DFT results

Formula, Symmetry, Theory, Result
Tl4OF2, I-42m, r2SCAN+rVV10, ⟨V_Bader⟩(Tl) 28.2 Å3; ⟨V_Bader⟩(O) 16.1 Å3; ⟨V_Bader⟩(F) 14.3 Å3
rubidium manganese tungsten oxide (RbMnW2O8), C2/m, r2SCAN+U, ⟨V_Bader⟩(Rb) 25.5 Å3; ⟨V_Bader⟩(Mn) 7.7 Å3; ⟨V_Bader⟩(W) 12.1 Å3; ⟨V_Bader⟩(O) 18.2 Å3
Pd8BBi2, C2/m, DFT (r2SCAN), ⟨V_Bader⟩(Pd) 17.1 Å3; ⟨V_Bader⟩(B) 5.7 Å3; ⟨V_Bader⟩(Bi) 20.6 Å3
gadolinium cobalt boride (GdCo12B6), R-3m, DFT (r2SCAN), ⟨V_Bader⟩(Gd) 16.1 Å3; ⟨V_Bader⟩(Co) 10.3 Å3; ⟨V_Bader⟩(B) 7.8 Å3